DFT results

Formula & Symmetry & Functional & Unit cell volume [Å³] & Number of formula units Z \\
\hline
MgZrNi2 & Fm-3m, No. 225 & GGA-PBEsol & 235.1 & 4 \\